Simulation summary

orthorhombic SnPd4Ti3 (Pmma, orthorhombic) by DFT (r2SCAN) => energy above hull 89 meV/atom, cohesive energy 4.75 eV/atom, states at Fermi level 0.82 per eV per atom, unenhanced Sommerfeld coefficient 15.52 mJ/(mol K²), density 8.89 g/cm³, formation energy with spin-orbit coupling -0.531 eV/atom